[GGA-PBEsol] La₂MgO₆Si [I4/m, no. 87], +2.4% (001) biaxial strain: E_strain = 12.83 meV/atom, avg. in-plane stress (+ = tension) = 7.466 GPa